Computed values

rVV10 run on C2H4Te2 [Pna21] finished: density of states within about 0.4 eV of the Fermi level = 0.249 states/eV per atom